Calculated properties

r2SCAN+U run on calcium indium uranium chloride (CaInUCl6) (P-31c) finished: conduction-band effective mass parallel to the ab plane = 2.7 m_e, electron effective mass along c = 3.6 m_e
r2SCAN shifted to the HSE06 gap run on YAgSnS3 (Pnma) finished: static refractive index n(0) = 2.83, clamped-ion dielectric permittivity ε(∞) = 7.99, real refractive index (589 nm) = 3.24, static electronic birefringence = 0.204, birefringence at a wavelength of 589 nm = 0.427, photon energy hν at the 1 per micron onset of direct absorption = 1.95 eV
BLYP+D3 run on GeGaPSe (P3m1) finished: bulk modulus K = 36 GPa
DFT (r2SCAN) run on cubic rhodium silicide (P2_13) finished: R at λ = 450 nm = 47 %, R at λ = 550 nm = 44 %, R at λ = 633 nm = 37 %, R at λ = 650 nm = 36 %
DFT (r2SCAN) run on IrCu6O8Cl (Fm-3m) finished: cohesive energy per atom with spin-orbit coupling (SOC) = 4.16 eV/atom
r2SCAN+rVV10 run on Rb2Mn3Se4 (Ibam), at 300 K finished: a-axis lattice thermal conductivity of a single 100 nm grain = 1.4 W m-1 K-1, phonon thermal conductivity in the b direction inside one 100 nm grain = 1.3 W m-1 K-1, grain-interior phonon thermal conductivity parallel to c at 100 nm grain size = 0.82 W m-1 K-1
hybrid DFT (HSE06) run on thallium indium sulfide (Tl5InS4) (C2/m), two-dimensional (2D) nanosheet, 1-layer slab finished: computed Eg^dir = 1.872 eV
DFT-PBEsol run on calcium thallium iodide (CaTl2I4) (C2/m), under uniaxial strain of -3.6% in the [010] direction, other dimensions fixed (remark: without LO-TO splitting) finished: highest phonon wavenumber at q = 0 (without LO–TO splitting) = 195 cm-1
HSE06 + SOC run on Na4P2S6 (C2/m), electrons finished: 300 K Seebeck coefficient when doped to 1e+18 carriers per cubic centimeter = -449 μV/K, 300 K Seebeck coefficient when doped to 1e+19 carriers per cubic centimeter = -256 μV/K, 300 K Seebeck coefficient when doped to 1e+20 carriers per cubic centimeter = -101 μV/K, 300 K Seebeck coefficient when doped to 1e+21 carriers per cubic centimeter = -36 μV/K
hybrid DFT (HSE06) run on BeHgCdS3 (Imm2) finished: computed band-gap energy = 1.94 eV
DFT (r2SCAN) run on Mg(HSeO3)2 (magnesium hydrogen selenite) (P2_1/c), absolute temperature 300 K finished: ω at 50% κph accumulation = 52 cm-1, ω at 90% κph accumulation = 191 cm-1
DFT-PBEsol run on ordered Rb0.5Cs0.5ZnP (P-3m1) finished: volume per atom = 26.4 Å³/atom
DFT (r2SCAN) run on platinum indium fluoride (PtInF6) (P-1) finished: modulus of rigidity (G) = 19.3 GPa, Young's modulus = 48.5 GPa, Poisson ratio = 0.26, crystallographic density Dx = 6.35 g/cc, incompressibility K = 30.3 GPa, A^U = 4.9
r2SCAN+rVV10 run on tetragonal NbP(101)/orthorhombic Ag2SO4(011) finished: minimum atom–atom distance between film and substrate = 2.19 Å, interface dipole barrier = 0.133 eV
DFT (r2SCAN) run on ordered MgSi0.5Ge0.5O3 (C2/m) finished: formation energy referenced to the Cmcm phases of MgSiO3 and MgGeO3 = 9.679 meV atom⁻¹
MN15-L run on scandium zirconium nitride (Sc2ZrN3) (I4/mmm) finished: D(E) averaged from about 0.2 eV below to about 0.2 eV above EF = 0.165 states/eV per atom
r2SCAN+rVV10 run on RbI3 (Pnma) finished: elastic stiffness constant C44 = 4.1 GPa, elastic stiffness constant C55 = 8.5 GPa, elastic stiffness constant C66 = 6.4 GPa
DFT (r2SCAN) run on crystalline TiWN2–Al2O3 interface, with 7 O/nm² at the interface (remark: a learned potential made the glass) finished: vacuum work function of the electrode cleaved from the insulator = 6.254 eV
DFT (r2SCAN) run on Sc4CoGa intermetallic (C2/c) finished: n(Sc 3d) per atom summed over filled states = 1.8, band center ε_3d − EF of occupied Sc states = -1.43 eV, n(Co 3d) per atom summed over filled states = 7.9, band center ε_3d − EF of occupied Co states = -1.97 eV, n(Ga 4s) per atom summed over filled states = 1.3, band center ε_4s − EF of occupied Ga states = -6.36 eV
B3PW91 run on ordered Mg0.25Hg0.75Se0.25Te0.75 (R3m) finished: computed Eg^dir = 0.993 eV
DFT (r2SCAN) run on Ti7Ni6 intermetallic (R-3m) finished: modulus of rigidity (G) = 79.1 GPa, Young's modulus = 204 GPa, Poisson ratio = 0.29, crystallographic density Dx = 6.50 g/cc, incompressibility K = 164 GPa, A^U = 0.32
DFT (r2SCAN) run on ordered ScTe0.5S0.5 (P6_3/mmc) finished: Sc 3d projected DOS at the Fermi level (states/eV per Sc atom) = 0.56, Te 5s projected DOS at the Fermi level (states/eV per Te atom) = 0.003, Te 5p projected DOS at the Fermi level (states/eV per Te atom) = 0.025, S 3p projected DOS at the Fermi level (states/eV per S atom) = 0.014
DFT (r2SCAN) run on MgCu2-type SrAl2 (Fd-3m) finished: centroid of the Sr-projected phonon DOS = 118 cm-1, centroid of the Al-projected phonon DOS = 193 cm-1
r2SCAN+rVV10 run on potassium cerium neptunium sulfide (K2CeNp2S6) (C2/m) finished: saturation magnetic polarisation Js = 0.29 T
hybrid DFT (HSE06) run on Na2Se3 (sodium triselenide) (Pnma), Cl replacing Se, 4c site (0.25, 0.25, 0.84) (remark: further charges may be stable) finished: (+/-) CTL above the VBM = 0.47 eV, (+/-) CTL below the CBM = 0.93 eV
DFT (r2SCAN) run on magnesium aluminum vanadium sulfide (Mg2Al3VS8) (R-3m) finished: heat of formation = -1.36 eV/atom
r2SCAN+U+rVV10 run on CrCl3 (chromium(III) chloride) (C2/m) finished: heat of formation = -1.43 eV/atom; vs experimental value: formation enthalpy = -560 kJ/mol (monoclinic)
r2SCAN+D3(BJ) run on GaSeF (Pnnm), two-dimensional (2D) nanosheet, 2L finished: cleaving energy = 0.40 J/m^2
r2SCAN+rVV10 run on InSnO2 (R-3m) (remark: with most of the surface rearranged) finished: elongation of the crystal's equilibrium form = 1.03, flatness of the equilibrium crystal shape = 1, Wulff area fraction of the main facet family = 66 %, weighted surface energy γ̄ (Wulff shape) = 0.76 J/m^2, formation energy of a 5 nm nanoparticle = -1.364 eV/atom, sphericity of the Wulff shape = 0.90
DFT (r2SCAN) run on Ba3Ag3In8 intermetallic (Immm) finished: R at λ = 450 nm = 65 %, R at λ = 550 nm = 57 %, R at λ = 633 nm = 61 %, R at λ = 650 nm = 61 %
r2SCAN with HSE06 band edges run on MgZn2As2O8 (P2_1/c), Zn vacancy, in the growth regime where the defect forms most readily (remark: further charges may be stable) finished: ΔEf(q = +2) with the Fermi energy at the VBM = 2.18 eV, ΔEf(q = +1) with the Fermi energy at the VBM = 3.10 eV, ΔEf(q = 0) with the Fermi energy at the VBM = 4.13 eV, ΔEf(q = -1) with the Fermi energy at the VBM = 5.39 eV, ΔEf(q = -2) with the Fermi energy at the VBM = 7.72 eV
r2SCAN+rVV10 run on C24H32CdN4O14S2 (P-1) finished: energy above the hull (EAH) = 166 meV atom⁻¹, E_coh per atom = 4.72 eV/atom, crystallographic density Dx = 1.76 g/cc